Simulation summary

DFT-r2SCAN run on TiNbRu (space group Cmcm) finished: elastic constant C44 = 123 GPa, elastic constant C55 = 81.2 GPa, elastic constant C66 = 87.0 GPa
DFT-r2SCAN run on Mg₂Pd₂Ga (space group No. 71) finished: elastic constant C11 = 175 GPa, elastic constant C12 = 86.8 GPa, elastic constant C13 = 64.3 GPa, elastic constant C22 = 210 GPa, elastic constant C23 = 46.3 GPa, elastic constant C33 = 106 GPa